Simulation summary

r²SCAN+rVV10 predicts that La6As3PSe2 [C2/m] has an energy above the ground-state hull of 6 meV atom⁻¹, a cohesive energy of 5.66 eV/atom, a DOS at the Fermi level of 0.31 per eV per atom, a band-structure Sommerfeld coefficient γ_band of 8.8 mJ/(mol K²) and a mass density of 6.02 g/cm³.
r2SCAN meta-GGA predicts that Zr3NiRhPtAl3 [P-6] has an energy above the ground-state hull of 0.0 meV atom⁻¹, a cohesive energy of 5.76 eV/atom, a DOS at the Fermi level of 0.43 per eV per atom, a band-structure Sommerfeld coefficient γ_band of 9.18 mJ/(mol K²), a mass density of 7.76 g/cm³ and an energy of formation including the spin-orbit interaction of -0.918 eV/atom.